monoclinic Y₈Ge₃I₈ (space group P2/m)
functional: r²SCAN+rVV10
cell volume: 632.1 Å³
number of atoms in the cell: 19
volume per atom: 33.27 Å³

monoclinic CaSe₃ (space group Pc)
functional: HSE06
cell volume (Z = 2): 210.8 Å³

tetragonal B₃N₂As (space group I4̄m2)
functional: PET-OMAD-S (machine-learned potential)
cell volume: 97.25 Å³
number of atoms in the cell: 12

Al3Pb (space group Pm-3m)
functional: PBE
cell volume (4 atoms): 85.91 Å³
volume per atom: 21.48 Å³

orthorhombic Fe₈InGaAl₆ (space group Fmmm)
functional: PET-OMat-S (machine-learned potential)
cell volume: 795.3 Å³
number of formula units Z: 4
volume per atom: 12.43 Å³

perovskite caesium cadmium fluoride
functional: WC
cell volume: 88.75 Å³
number of atoms in the cell: 5
volume per atom: 17.75 Å³

hcp Cd (space group P63/mmc)
functional: PBEsol
cell volume (2 atoms): 42.63 Å³

tetragonal AuAl₈ (space group I4/mmm)
functional: r²SCAN
cell volume (Z = 2): 286.5 Å³

tetragonal Ta₄WGe₃ (space group I4/mcm)
functional: r²SCAN
cell volume (32 atoms): 519.0 Å³

triclinic LaLu₇Si₈O₂₈ (space group P1)
functional: r²SCAN
cell volume: 525.2 Å³
number of formula units Z: 1

trigonal Mn₅Pd (space group P3̄m1)
functional: r²SCAN
remark: doubtful
cell volume: 67.54 Å³
number of formula units Z: 1
volume per atom: 11.26 Å³

1T-titanium(IV) telluride
functional: PBE+D3(BJ)
cell volume (3 atoms): 74.85 Å³